| crystal | space group | case | theory | remark | result |
|---|---|---|---|---|---|
| HgCd2Se2S | Cmc21 | N on S's site | r2SCAN+rVV10 with HSE06 band edges | - | number of unpaired electrons in the 0 charge state 1; number of unpaired electrons in the -1 charge state 0.00 |
| La2AuSb | Cmcm | - | r2SCAN+rVV10 | - | average QTAIM atomic volume of La 24.3 Å³; average QTAIM atomic volume of Au 33.7 Å³; average QTAIM atomic volume of Sb 42.4 Å³ |
| 4H-SiC | - | N–Si defect pair ($\mathrm{N_{i}}$–$\mathrm{Si_{C}}$) | HSE06 | Si_C–N_i(+3) can rearrange into a lower defect; Si_C–N_i can rearrange into a lower defect; shallow levels aren't counted | highest stable charge state q$_{max}$ 3 e |
| SrTa$_2$O$_6$ | C2/m | - | r²SCAN | - | ΔE$_{hull}$ 54 meV per atom; cohesive energy 7.10 eV/atom; density 6.85 g/cm^3; formation energy per atom including spin-orbit coupling -3.238 eV/atom |
| Gd$_3$Ag$_2$Al$_7$ | R-3m | - | r²SCAN | metallic, and in good metals electrons carry most of the heat | B/G ratio 1.45; speed of longitudinal sound waves 5.26 km/s; sound velocity v$_T$ (shear mode) 3.16 km/s; mean sound speed 3.49 km/s; θ$_D$ 386 K; κ$_{min}$ 0.89 W/m-K |
| MgRhCuIn | Pmmm | - | r²SCAN | - | width of the hyperbolic region 0.00 eV; average interband ε₂ between 800 and 2500 nm 21 |
| CeAuAl$_3$ | I4mm | - | r²SCAN | - | density 6.82 g/cm^3 |
| Cu$_5$Te$_2$Se$_2$ | C2/m | - | r²SCAN | - | L* value 56; a* value 18; CIELAB b* 1; colour coordinate C* (CIELAB) 18 |